## C12H10Br2O3 (space group P-1)
r2SCAN+rVV10 results
ΔE_hull: 318 meV per atom
cohesive energy per atom: 4.85 eV per atom
crystallographic density Dx: 2.13 g/cm3

## Ag4Mg6La (space group P-6m2)
r²SCAN results
free-carrier plasma frequency: 4.66 eV
root-mean-square Fermi velocity: 5.84 ×10⁵ m/s
ρ0λ product: 14.6 ×10⁻¹⁶ Ω m²
minimum unscreened plasma frequency: 3.99 eV
plasma frequency along the direction where it is highest: 5.77 eV
resistivity scaling figure of merit ρλ for the best axis: 9.76 ×10⁻¹⁶ Ω m²

## FeSb2 (space group I4/mcm)
r²SCAN results
orbital-resolved DOS at EF for Fe 3d (eV⁻¹ per Fe atom): 0.65
orbital-resolved DOS at EF for Sb 5s (eV⁻¹ per Sb atom): 0.034
orbital-resolved DOS at EF for Sb 5p (eV⁻¹ per Sb atom): 0.27

## Al6Ag2CoRu (space group P3m1)
GGA-PBEsol results
average volume per atom: 15.7 Å^3/atom

## ZnCa3Ge5O14 (space group P321)
r²SCAN results
high-frequency dielectric constant ε∞: 3.36
ionic contribution to the dielectric constant: 15.0
refractive index n: 1.83
birefringence Δn: 0.003
sub-bandgap reflectance: 0.086
electronic part of the polarisability (αel): 29.6 Å³ per formula unit

## BiIn2IrLa (space group P4/mmm)
r2SCAN+rVV10 results
DOS at EF with SOC: 0.87 per eV per atom

## Ag (space group Fm-3m)
HSEsol+SOC results
DOS within ~0.4 eV of EF: 0.227 states/eV per atom

## Mg3Co2Ga (space group P4/mmm)
r²SCAN results
remark: doubtful: it relaxed to a cell whose proportions differ from the given one's by over 8%
lowest zone-center optical phonon frequency (negative if imaginary): 91.57 cm⁻¹

## PdGeS3 (space group C2/m), at 300 K
r2SCAN+rVV10 results
median group velocity vg of the heat carriers in the most thermally resistive direction: 1.1 km s⁻¹
median heat-carrier lifetime in the least thermally conductive direction: 26 ps

## RbNa2NpBr6 (space group R3)
HSE results
calculated band gap: 3.81 eV

## CoC2N2SeS (space group Cm)
rVV10 results
largest on-site spin moment: 0.778 Bohr magnetons

## titanium disulfide–monolayer WSSe (Se side down) interface
r2SCAN+rVV10 with HSE06 band edges results
remark: this method failed a lab check: a barrier's change between two contacts, against spectra
n-type Schottky barrier: 1.97 eV
p-type Schottky barrier: -0.0380 eV

## amorphous 83.4SnO2-7Ga2O3-9.6ZnO (mol%)
r²SCAN results
remark: a learned potential made the glass
static dielectric constant ε0: 14.155

## Al5Co2Ta (space group I4/mmm)
r²SCAN results
E_form: -0.43 eV per atom

## ordered ZrSe0.5S1.5 (space group Pmn21)
r2SCAN+rVV10 results
average volume per atom: 23.9 Å^3/atom

## Tl5Na3I8 (space group R-3m)
r2SCAN+rVV10 results
average Bader volume per Na atom: 10.7 Å3
average Bader volume per Tl atom: 33.3 Å3
average Bader volume per I atom: 52.7 Å3